Simulation summary

* junction between Ga$_{0.875}$In$_{0.125}$As and Ga$_{0.25}$Al$_{0.75}$As on AlAs$_{0.9375}$P$_{0.0625}$(001): HSE06+SOC conduction-band offset (Ga0.25Al0.75As minus Ga0.875In0.125As) 0.393 eV, valence-band offset (Ga0.875In0.125As minus Ga0.25Al0.75As) 0.483 eV, theoretical band gap of Ga0.875In0.125As 1.09 eV, theoretical band gap of Ga0.25Al0.75As 1.96 eV
* Si/Si0.625Ge0.34375Sn0.03125 on Si(001): HSE06+SOC conduction-band offset (Si$_{0.625}$Ge$_{0.34375}$Sn$_{0.03125}$ minus Si) 0.101 eV, valence-band offset (Si minus Si$_{0.625}$Ge$_{0.34375}$Sn$_{0.03125}$) -0.471 eV, theoretical band gap of Si 1.123 eV, theoretical band gap of Si$_{0.625}$Ge$_{0.34375}$Sn$_{0.03125}$ 0.753 eV
* junction between InP and In$_{0.8125}$Al$_{0.1875}$As$_{0.6875}$P$_{0.3125}$ on InP(001): HSE06+SOC conduction-band offset (In$_{0.8125}$Al$_{0.1875}$As$_{0.6875}$P$_{0.3125}$ minus InP) -0.068 eV, valence-band offset (InP minus In$_{0.8125}$Al$_{0.1875}$As$_{0.6875}$P$_{0.3125}$) -0.275 eV, theoretical band gap of InP 1.384 eV, theoretical band gap of In$_{0.8125}$Al$_{0.1875}$As$_{0.6875}$P$_{0.3125}$ 1.041 eV
* junction between Al$_{0.25}$In$_{0.75}$As and GaSb on AlAs$_{0.25}$Sb$_{0.75}$(001): HSE06+SOC conduction-band offset (GaSb minus Al0.25In0.75As) 0.638 eV, valence-band offset (Al0.25In0.75As minus GaSb) -0.744 eV, theoretical band gap of Al0.25In0.75As 0.756 eV, theoretical band gap of GaSb 0.650 eV
* In0.125Al0.8125Ga0.0625N/In0.125Al0.4375Ga0.4375N on GaN(0001): HSE06+SOC conduction-band offset (In$_{0.125}$Al$_{0.4375}$Ga$_{0.4375}$N minus In$_{0.125}$Al$_{0.8125}$Ga$_{0.0625}$N) -0.476 eV, theoretical band gap of In$_{0.125}$Al$_{0.8125}$Ga$_{0.0625}$N 4.217 eV, theoretical band gap of In$_{0.125}$Al$_{0.4375}$Ga$_{0.4375}$N 3.548 eV
* junction between In$_{0.4375}$Al$_{0.1875}$Ga$_{0.375}$As$_{0.5}$Sb$_{0.5}$ and AlSb$_{0.75}$As$_{0.25}$ on InAs(001): HSE06+SOC conduction-band offset (AlSb0.75As0.25 minus In0.4375Al0.1875Ga0.375As0.5Sb0.5) 0.623 eV, valence-band offset (In0.4375Al0.1875Ga0.375As0.5Sb0.5 minus AlSb0.75As0.25) 0.209 eV, theoretical band gap of In$_{0.4375}$Al$_{0.1875}$Ga$_{0.375}$As$_{0.5}$Sb$_{0.5}$ 0.581 eV, theoretical band gap of AlSb0.75As0.25 1.412 eV
* Si/Si0.3125Ge0.6875 on Si(001): HSE06+SOC conduction-band offset (Si$_{0.3125}$Ge$_{0.6875}$ minus Si) 0.244 eV, valence-band offset (Si minus Si$_{0.3125}$Ge$_{0.6875}$) -0.716 eV, theoretical band gap of Si 1.123 eV, theoretical band gap of Si$_{0.3125}$Ge$_{0.6875}$ 0.651 eV
* junction between Ga$_{0.25}$Al$_{0.75}$P and Ga$_{0.4375}$Al$_{0.5625}$P on GaP(001): HSE06+SOC conduction-band offset (Ga0.4375Al0.5625P minus Ga0.25Al0.75P) 0.111 eV, valence-band offset (Ga0.25Al0.75P minus Ga0.4375Al0.5625P) -0.106 eV, theoretical band gap of Ga0.25Al0.75P 2.206 eV, theoretical band gap of Ga0.4375Al0.5625P 2.211 eV
* In0.3125Ga0.6875As/InAs0.5P0.5 on InP(110): HSE06+SOC conduction-band offset (InAs$_{0.5}$P$_{0.5}$ minus In$_{0.3125}$Ga$_{0.6875}$As) 0.173 eV, valence-band offset (In$_{0.3125}$Ga$_{0.6875}$As minus InAs$_{0.5}$P$_{0.5}$) 0.150 eV, theoretical band gap of In$_{0.3125}$Ga$_{0.6875}$As 0.537 eV, theoretical band gap of InAs$_{0.5}$P$_{0.5}$ 0.860 eV
* junction between KNbO$_{3}$ and Ag$_{0.5}$Na$_{0.5}$TaO$_{3}$ on KNbO$_{3}$(001): a dielectric-dependent hybrid+SOC (remark: this method failed a lab check: barrier for electrons) conduction-band offset (Ag0.5Na0.5TaO3 minus KNbO3) 0.882 eV
* junction between GaAs and Ga$_{0.75}$Al$_{0.25}$P on GaAs$_{0.8125}$P$_{0.1875}$(001): HSE06+SOC conduction-band offset (Ga0.75Al0.25P minus GaAs) -0.049 eV, valence-band offset (GaAs minus Ga0.75Al0.25P) 0.514 eV, theoretical band gap of GaAs 1.348 eV, theoretical band gap of Ga0.75Al0.25P 1.813 eV
* junction between Ga$_{0.0625}$In$_{0.9375}$P and InP$_{0.875}$As$_{0.125}$ on InP(001): HSE06+SOC conduction-band offset (InP0.875As0.125 minus Ga0.0625In0.9375P) -0.060 eV, valence-band offset (Ga0.0625In0.9375P minus InP0.875As0.125) -0.070 eV, theoretical band gap of Ga0.0625In0.9375P 1.365 eV, theoretical band gap of InP0.875As0.125 1.234 eV
* junction between Ga$_{0.25}$In$_{0.75}$As and Al$_{0.375}$In$_{0.625}$As on InAs(001): HSE06+SOC conduction-band offset (Al0.375In0.625As minus Ga0.25In0.75As) 0.467 eV, valence-band offset (Ga0.25In0.75As minus Al0.375In0.625As) 0.152 eV, theoretical band gap of Ga0.25In0.75As 0.226 eV, theoretical band gap of Al0.375In0.625As 0.845 eV
* junction between Mg$_{0.8125}$Hg$_{0.1875}$S and Al$_{0.5625}$In$_{0.4375}$P on Ge(110): HSE06+SOC (remark: this method failed a lab check: barrier for electrons) conduction-band offset (Al0.5625In0.4375P minus Mg0.8125Hg0.1875S) 0.178 eV
* junction between Ge$_{0.96875}$Si$_{0.03125}$ and AlSb$_{0.25}$As$_{0.75}$ on Ge(110): HSE06+SOC (remark: this method failed a lab check: barrier for electrons) conduction-band offset (AlSb0.25As0.75 minus Ge0.96875Si0.03125) -0.197 eV
* junction between β-AlGa0.75In0.25O3 and β-Ga0.75Al1.25O3 on β-AlGa0.75In0.25O3($\bar{2}$01): a dielectric-dependent hybrid+SOC conduction-band offset (β-Ga0.75Al1.25O3 minus β-AlGa0.75In0.25O3) 0.388 eV, theoretical band gap of β-AlGa0.75In0.25O3 5.769 eV, theoretical band gap of β-Ga0.75Al1.25O3 6.416 eV